Simulation summary

formula; symmetry; functional; atomic volume [Å3/atom]
trigonal Ni2PtAl3; P3m1, trigonal; MACE-MPA-0 (machine-learned potential); 13.7
tetragonal FePdAl2; P4/mmm, tetragonal; r2SCAN; 13.0